Co2PtCu [P4mm] (lattice fixed to that of Co2NiCu) was studied in DFT-LDA, where its DOS near E_F (about ±0.2 eV) equals 1.047 states/eV per atom, its average Fermi velocity equals 3.126 10⁵ m/s, its spin polarisation near the Fermi level equals -25.01 %, its largest local magnetic moment (spin contribution) equals 1.399 μ_B and its orbital part of the moment on the most strongly magnetic element equals 0.046 μ_B.
Al_Ti in Rb2Cu2TiS4 [P42/mcm] was studied in r2SCAN with HSE06 band edges (remark: further charges may be stable), where its unpaired-electron count n_unp at a net charge of 0 equals 1 and its unpaired-electron count n_unp at a net charge of -1 equals 0.00.
Within r2SCAN meta-GGA, NbMoRuCo [F-43m] (-2.4% [111] uniaxial strain) is found to have a DOS near E_F (about ±0.2 eV) of 0.880 states/eV per atom, an average Fermi velocity of 3.239 10⁵ m/s, a spin polarisation near the Fermi level of 2.86 % and a largest local magnetic moment (spin contribution) of 1.933 μ_B.
La3MgZn2 [P4/mmm] was studied in r2SCAN meta-GGA, where its elastic constant C11 equals 60.7 GPa, its elastic constant C12 equals 37.6 GPa, its elastic constant C13 equals 34.2 GPa, its elastic constant C33 equals 52.4 GPa, its elastic constant C44 equals 35.1 GPa and its elastic constant C66 equals 34.9 GPa.
Within r2SCAN meta-GGA, RuP [Pnma] is found to have an average ruthenium spin moment with its induced spin polarisation included of 0.26 μ_B.
Within r2SCAN+rVV10, antiperovskite Ti3AlN(100) on a cubic SrO(100) substrate is found to have a minimum distance across the interface d_min of 2.13 Å and an interface dipole Δ of 3.09 eV.
V_Se in BiCuOSe (bismuth copper oxyselenide) [P4/nmm] (under the most favorable growth conditions for the defect) was studied in r2SCAN with HSE06 band edges (remark: further charges may be stable), where its formation energy (charge +2, Fermi level at VBM) equals 0.58 eV and its formation energy (charge 0, Fermi level at VBM) equals 2.07 eV.
Within r2SCAN+rVV10, VAsO4 [Pbcn] is found to have a mean atomic volume of 12.4 Å³/atom.
Within r2SCAN + spin-orbit coupling, RbKAgF6 [Cm] is found to have an Ag orbital moment for magnetization along [304] of 0.004 μ_B and an Ag orbital magnetic moment (spin quantization axis along b) of 0.063 μ_B.
AgAlSe2 (silver aluminum selenide) [P-4m2] (for T = 300 K) was studied in r2SCAN+rVV10, where its median speed of heat-carrying phonons along the highest-κ direction equals 2.0 km s⁻¹ and its τ_median of heat carriers along the axis of largest κ equals 2.4 ps.
Within HSE06 hybrid DFT, ScTe3 [Cmcm] is found to have a theoretical energy band gap of 0.00 eV.
EuIrGe3 [I4mm] was studied in HSE06+D3, where its G_iso equals 51.3 GPa, its isotropic Young's modulus equals 134 GPa, its ν (polycrystalline) equals 0.302, its single-crystal elastic constant C11 equals 183 GPa, its single-crystal elastic constant C12 equals 60.2 GPa and its single-crystal elastic constant C13 equals 84.4 GPa.
Within r2SCAN meta-GGA, HfZrTiNi3PdAs4 [Pm] is found to have a mean atomic volume of 15.9 Å³/atom.
MnSn3Se4 [Cmmm] was studied in r2SCAN+rVV10, where its ΔH_f equals -0.51 eV atom⁻¹.
juangodoyite Na2Cu(CO3)2 (for T = 300 K) was studied in r2SCAN meta-GGA, where its ω at 50% κ_ph accumulation (100 nm grains) equals 56 cm-1 and its ω at 90% κ_ph accumulation (100 nm grains) equals 157 cm-1.
AgCuIn2Se4 [I-4] was studied in r2SCAN+rVV10, where its Pugh's ductility index (B/G) equals 3.48, its P-wave velocity V_P equals 3.78 km s⁻¹, its shear sound velocity equals 1.72 km s⁻¹, its mean acoustic wave velocity equals 1.94 km s⁻¹, its Θ_D equals 195 K and its theoretical minimum κ_L equals 0.46 W/(m K).
Within r2SCAN meta-GGA, Sr5CaAg2 [Immm] is found to have an imaginary part of the dielectric constant due to interband transitions at 0.5 eV of 64, an imaginary part of the dielectric constant due to interband transitions at 0.75 eV of 44, an imaginary part of the dielectric constant due to interband transitions at 1 eV of 28, an imaginary part of the dielectric constant due to interband transitions at 1.25 eV of 17, an imaginary part of the dielectric constant due to interband transitions at 1.5 eV of 10 and an imaginary part of the dielectric constant due to interband transitions at 2 eV of 5.8.
YMgPd [P-62m] was studied in r2SCAN meta-GGA, where its phonon energy at which the cumulative resistivity at 77 K reaches 50% of its total equals 11 meV.
Within r2SCAN+U, Rb3Na2UF9 [P-3m1] is found to have an opposite-spin valence band edge below the VBM of 1.80 eV and an onset of opposite-spin states above the bottom of the conduction band of 0.60 eV.
Within r2SCAN meta-GGA, Sr2Pd3InSn4 [P-4m2] is found to have a N(E_F) including spin-orbit coupling of 0.41 per eV per atom.
Within r2SCAN+rVV10, RbYZnSe3 [Cmcm] is found to have a m_e* along a of 0.30 m_e, an electron effective mass along the c axis of 1.1 m_e and an electron mass parallel to the b-axis of 1.5 m_e.
Mg3Al [I4/mmm] was studied in r2SCAN meta-GGA, where its CIELAB lightness equals 95, its CIELAB a* (+ red, − green) equals 0.00, its CIELAB b* (+ yellow, − blue) equals 0.00 and its CIE 1976 a,b chroma equals 0.00.
NaSrCrO4 [P21/m] was studied in r2SCAN+U, where its sodium electric field gradient (V_zz) equals -1.05 ×10²¹ V/m², its quadrupole asymmetry parameter for sodium equals 0.73, its modulus of the sodium nuclear quadrupole coupling e²Qq/h equals 2.65 MHz, its Na NQR frequency ν_NQR (highest line) equals 1.44 MHz, its strontium electric field gradient (V_zz) equals -6.18 ×10²¹ V/m² and its quadrupole asymmetry parameter for strontium equals 0.99.
Within r2SCAN meta-GGA, Y5Ni2Ga [I4/mcm] is found to have a 4p orbital population per Ga atom (occupied states) of 2.7 and an occupied Ga 4p band center relative to the Fermi level of -1.54 eV.